DFT results

Pa2Co4GaP3 (P-4m2) / DFT-r2SCAN / total spin moment: 0.00 μB/formula unit
CaTi2N2 (I4/mmm) / DFT-r2SCAN / total spin moment: 0.00 μB/formula unit
cubic SrCaSn (F-43m, #216) / DFT-r2SCAN / total spin moment: 0.00 μB/formula unit
orthorhombic Cd5SeS4 (Cmc2_1, #36) / HSE06+D3 / total spin moment: 0.00 μB/formula unit
tetragonal Tl4HgI4Br2 (P4/mnc, #128) / DFT-r2SCAN / total spin moment: 0.00 μB/formula unit
trigonal Ba4Co2O9 (P-3m1, #164) / DFT-r2SCAN (remark: the magnetic order is undecided) / total spin moment: 0.00 μB/formula unit
monoclinic Ca3Al8RhO16 (Cm, #8) / PBE0 (remark: the magnetic order is undecided) / total spin moment: 3.00 μB/formula unit
orthorhombic HoScO2Cl2 (Pmma, #51) / r2SCAN+rVV10 (remark: 4f moments left out) / total spin moment: 0.00 μB/formula unit
rhombohedral BaRuF6 (R-3m, #166) / LDA+SOC (remark: other calculations of this phase find no net moment) / total spin moment: 1.98 μB/formula unit
cubic VRuAuZn (F-43m, #216) / DFT-HSE06 (remark: another spin order may be lower) / total spin moment: 2.01 μB/formula unit
triclinic V3O7 (P1, #1) / r2SCAN+U+rVV10 / total spin moment: 0.33 μB/formula unit
monoclinic FeVS2Te2 (Cm, #8) / PBE+D3(BJ) (remark: another spin order may be lower) / total spin moment: 0.80 μB/formula unit